With r2SCAN with spin–orbit coupling, we obtain for Cr2RhC [No. 160] a Rh orbital magnetic moment (spin quantization axis along b) of 0.005 Bohr magnetons.
With r2SCAN with spin–orbit coupling, we obtain for ZnCrN2 [Pna21] a Cr orbital moment for magnetization along the c axis of -0.023 Bohr magnetons and a Cr orbital magnetic moment (spin quantization axis along b) of -0.023 Bohr magnetons.
Calculations on Mg3MnN4 [No. 31] with r2SCAN with spin–orbit coupling yield a Mn orbital moment for magnetization along the c axis of -0.012 Bohr magnetons and a Mn orbital magnetic moment (spin quantization axis along b) of -0.010 Bohr magnetons.
Calculations on MnRhTiS4 [No. 8] with r2SCAN with spin–orbit coupling yield a Ti orbital magnetic moment (spin quantization axis along b) of 0.004 Bohr magnetons.